Simulation summary

SmN (Fm-3m) | r2SCAN | r2SCAN-BTE κl ∥ a at room temperature 11.13 W m-1 K-1 | κL along b at room temperature (r2SCAN, phonon BTE) 11.13 W m-1 K-1 | lattice thermal conductivity along the c axis at room temperature (BTE, r2SCAN) 11.13 W m-1 K-1 | phonon MFP at 50% of cumulative κL at room temperature from the Boltzmann transport equation with r2SCAN 10.0 nm | directionally averaged lattice thermal conductivity κl at room temperature for a monoisotopic composition (Peierls–Boltzmann equation, r2SCAN) 11.43 W m-1 K-1 | four-phonon scattering fraction for heat-carrying modes at room temperature from the Boltzmann transport equation with r2SCAN 17.9 %
LaHS (P63/mmc, no. 194) | r2SCAN | r2SCAN-BTE κl ∥ a at room temperature 13.04 W m-1 K-1 | κL along b at room temperature (r2SCAN, phonon BTE) 13.04 W m-1 K-1 | lattice thermal conductivity along the c axis at room temperature (BTE, r2SCAN) 10.01 W m-1 K-1 | phonon MFP at 50% of cumulative κL at room temperature from the Boltzmann transport equation with r2SCAN 36.8 nm | directionally averaged lattice thermal conductivity κl at room temperature for a monoisotopic composition (Peierls–Boltzmann equation, r2SCAN) 12.61 W m-1 K-1 | four-phonon scattering fraction for heat-carrying modes at room temperature from the Boltzmann transport equation with r2SCAN 5.1 %
orthorhombic zinc germanium nitride (Pna21, no. 33) | r2SCAN | r2SCAN-BTE κl ∥ a at room temperature 61.87 W m-1 K-1 | κL along b at room temperature (r2SCAN, phonon BTE) 63.82 W m-1 K-1 | lattice thermal conductivity along the c axis at room temperature (BTE, r2SCAN) 66.41 W m-1 K-1 | phonon MFP at 50% of cumulative κL at room temperature from the Boltzmann transport equation with r2SCAN 470.3 nm | directionally averaged lattice thermal conductivity κl at room temperature for a monoisotopic composition (Peierls–Boltzmann equation, r2SCAN) 69.13 W m-1 K-1 | four-phonon scattering fraction for heat-carrying modes at room temperature from the Boltzmann transport equation with r2SCAN 3.7 %
palladium(II) bromide (R-3, no. 148) | r2SCAN+rVV10 | r2SCAN-BTE κl ∥ a at room temperature 0.81 W m-1 K-1 | κL along b at room temperature (r2SCAN, phonon BTE) 0.81 W m-1 K-1 | lattice thermal conductivity along the c axis at room temperature (BTE, r2SCAN) 0.73 W m-1 K-1 | phonon MFP at 50% of cumulative κL at room temperature from the Boltzmann transport equation with r2SCAN 34.8 nm | directionally averaged lattice thermal conductivity κl at room temperature for a monoisotopic composition (Peierls–Boltzmann equation, r2SCAN) 0.79 W m-1 K-1 | four-phonon scattering fraction for heat-carrying modes at room temperature from the Boltzmann transport equation with r2SCAN 13.0 %
half-Heusler TiPtSn (F-43m) | r2SCAN+rVV10 | r2SCAN-BTE κl ∥ a at room temperature 19.88 W m-1 K-1 | κL along b at room temperature (r2SCAN, phonon BTE) 19.88 W m-1 K-1 | lattice thermal conductivity along the c axis at room temperature (BTE, r2SCAN) 19.88 W m-1 K-1 | phonon MFP at 50% of cumulative κL at room temperature from the Boltzmann transport equation with r2SCAN 162.1 nm | directionally averaged lattice thermal conductivity κl at room temperature for a monoisotopic composition (Peierls–Boltzmann equation, r2SCAN) 20.43 W m-1 K-1 | r2SCAN+rVV10 four-phonon scattering fraction for heat-carrying modes at room temperature 4.32 %
monoclinic barium orthotitanate | r2SCAN | r2SCAN-BTE κl ∥ a at room temperature 1.12 W m-1 K-1 | κL along b at room temperature (r2SCAN, phonon BTE) 1.55 W m-1 K-1 | lattice thermal conductivity along the c axis at room temperature (BTE, r2SCAN) 1.11 W m-1 K-1 | phonon MFP at 50% of cumulative κL at room temperature from the Boltzmann transport equation with r2SCAN 13.0 nm | directionally averaged lattice thermal conductivity κl at room temperature for a monoisotopic composition (Peierls–Boltzmann equation, r2SCAN) 1.25 W m-1 K-1 | four-phonon scattering fraction for heat-carrying modes at room temperature from the Boltzmann transport equation with r2SCAN 13.0 %
gallium(III) telluride (Cc, no. 9) | r2SCAN+rVV10 | r2SCAN-BTE κl ∥ a at room temperature 3.53 W m-1 K-1 | κL along b at room temperature (r2SCAN, phonon BTE) 2.60 W m-1 K-1 | lattice thermal conductivity along the c axis at room temperature (BTE, r2SCAN) 3.71 W m-1 K-1 | phonon MFP at 50% of cumulative κL at room temperature from the Boltzmann transport equation with r2SCAN 67.1 nm | directionally averaged lattice thermal conductivity κl at room temperature for a monoisotopic composition (Peierls–Boltzmann equation, r2SCAN) 3.30 W m-1 K-1 | four-phonon scattering fraction for heat-carrying modes at room temperature from the Boltzmann transport equation with r2SCAN 11.3 % [expt.: Ga2Te3 (sphalerite, F-43m): thermal conductivity 0.469 W/(m K) (300 K, lattice part); Ga2Te3 (α, F-43m): thermal conductivity 0.47 W/(m K) (300 K)]
Mg4CdS5 (I-4m2) | r2SCAN | r2SCAN-BTE κl ∥ a at room temperature 15.07 W m-1 K-1 | κL along b at room temperature (r2SCAN, phonon BTE) 15.07 W m-1 K-1 | lattice thermal conductivity along the c axis at room temperature (BTE, r2SCAN) 5.95 W m-1 K-1 | phonon MFP at 50% of cumulative κL at room temperature from the Boltzmann transport equation with r2SCAN 37.2 nm | directionally averaged lattice thermal conductivity κl at room temperature for a monoisotopic composition (Peierls–Boltzmann equation, r2SCAN) 12.52 W m-1 K-1 | four-phonon scattering fraction for heat-carrying modes at room temperature from the Boltzmann transport equation with r2SCAN 12.8 %
MgCdZn2S4 (I-42m, no. 121) | r2SCAN+rVV10 | r2SCAN-BTE κl ∥ a at room temperature 11.32 W m-1 K-1 | κL along b at room temperature (r2SCAN, phonon BTE) 11.32 W m-1 K-1 | lattice thermal conductivity along the c axis at room temperature (BTE, r2SCAN) 9.66 W m-1 K-1 | phonon MFP at 50% of cumulative κL at room temperature from the Boltzmann transport equation with r2SCAN 188.7 nm | directionally averaged lattice thermal conductivity κl at room temperature for a monoisotopic composition (Peierls–Boltzmann equation, r2SCAN) 11.21 W m-1 K-1 | four-phonon scattering fraction for heat-carrying modes at room temperature from the Boltzmann transport equation with r2SCAN 14.7 %
PbInSeI (R3m, no. 160) | r2SCAN+rVV10 | r2SCAN-BTE κl ∥ a at room temperature 0.81 W m-1 K-1 | κL along b at room temperature (r2SCAN, phonon BTE) 0.81 W m-1 K-1 | lattice thermal conductivity along the c axis at room temperature (BTE, r2SCAN) 0.68 W m-1 K-1 | phonon MFP at 50% of cumulative κL at room temperature from the Boltzmann transport equation with r2SCAN 6.4 nm | directionally averaged lattice thermal conductivity κl at room temperature for a monoisotopic composition (Peierls–Boltzmann equation, r2SCAN) 0.77 W m-1 K-1 | four-phonon scattering fraction for heat-carrying modes at room temperature from the Boltzmann transport equation with r2SCAN 13.0 %
Cd3ZnSe4 (P-43m, no. 215) | r2SCAN+rVV10 | r2SCAN-BTE κl ∥ a at room temperature 4.99 W m-1 K-1 | κL along b at room temperature (r2SCAN, phonon BTE) 4.99 W m-1 K-1 | lattice thermal conductivity along the c axis at room temperature (BTE, r2SCAN) 4.99 W m-1 K-1 | phonon MFP at 50% of cumulative κL at room temperature from the Boltzmann transport equation with r2SCAN 104.6 nm | directionally averaged lattice thermal conductivity κl at room temperature for a monoisotopic composition (Peierls–Boltzmann equation, r2SCAN) 5.06 W m-1 K-1 | r2SCAN+rVV10 four-phonon scattering fraction for heat-carrying modes at room temperature 27.6 %
CuAlSnS4 (Imma, no. 74) | r2SCAN+rVV10 | r2SCAN-BTE κl ∥ a at room temperature 7.21 W m-1 K-1 | κL along b at room temperature (r2SCAN, phonon BTE) 7.58 W m-1 K-1 | lattice thermal conductivity along the c axis at room temperature (BTE, r2SCAN) 6.75 W m-1 K-1 | phonon MFP at 50% of cumulative κL at room temperature from the Boltzmann transport equation with r2SCAN 146.2 nm | directionally averaged lattice thermal conductivity κl at room temperature for a monoisotopic composition (Peierls–Boltzmann equation, r2SCAN) 7.25 W m-1 K-1 | four-phonon scattering fraction for heat-carrying modes at room temperature from the Boltzmann transport equation with r2SCAN 7.1 %
Ga4SiSb2Te (I-42m) | r2SCAN+rVV10 | r2SCAN-BTE κl ∥ a at room temperature 13.62 W m-1 K-1 | κL along b at room temperature (r2SCAN, phonon BTE) 13.62 W m-1 K-1 | lattice thermal conductivity along the c axis at room temperature (BTE, r2SCAN) 11.92 W m-1 K-1 | phonon MFP at 50% of cumulative κL at room temperature from the Boltzmann transport equation with r2SCAN 140.0 nm | directionally averaged lattice thermal conductivity κl at room temperature for a monoisotopic composition (Peierls–Boltzmann equation, r2SCAN) 13.37 W m-1 K-1 | four-phonon scattering fraction for heat-carrying modes at room temperature from the Boltzmann transport equation with r2SCAN 11.8 %
CuCdAlS3 (Cm, no. 8) | r2SCAN | r2SCAN-BTE κl ∥ a at room temperature 4.92 W m-1 K-1 | κL along b at room temperature (r2SCAN, phonon BTE) 6.88 W m-1 K-1 | lattice thermal conductivity along the c axis at room temperature (BTE, r2SCAN) 5.07 W m-1 K-1 | phonon MFP at 50% of cumulative κL at room temperature from the Boltzmann transport equation with r2SCAN 167.1 nm | directionally averaged lattice thermal conductivity κl at room temperature for a monoisotopic composition (Peierls–Boltzmann equation, r2SCAN) 5.76 W m-1 K-1 | four-phonon scattering fraction for heat-carrying modes at room temperature from the Boltzmann transport equation with r2SCAN 17.9 %
AgZn2InTe4 (I-42m, no. 121) | r2SCAN | r2SCAN-BTE κl ∥ a at room temperature 3.85 W m-1 K-1 | κL along b at room temperature (r2SCAN, phonon BTE) 3.85 W m-1 K-1 | lattice thermal conductivity along the c axis at room temperature (BTE, r2SCAN) 3.62 W m-1 K-1 | phonon MFP at 50% of cumulative κL at room temperature from the Boltzmann transport equation with r2SCAN 111.0 nm | directionally averaged lattice thermal conductivity κl at room temperature for a monoisotopic composition (Peierls–Boltzmann equation, r2SCAN) 3.80 W m-1 K-1 | four-phonon scattering fraction for heat-carrying modes at room temperature from the Boltzmann transport equation with r2SCAN 21.2 %